Computed values

crystal & symmetry & theory & remark & result \\
\hline
CuMoO4-III & P-1 & r²SCAN & not the ground state & volume of the unit cell (Z = 2) 133.5 Å³ \\
wurtzite indium monophosphide & #186 & Vashishta (force field) & - & unit cell volume (4 atoms) 103.4 Å³ \\
lithium tetraselenophosphate & #31 & PBEsol & - & unit cell volume 361.6 Å³; number of atoms in the cell 16 \\
Ta2V3Cu & R-3m & HSE06 & - & unit cell volume (hexagonal axes, 18 atoms) 261.3 Å³ \\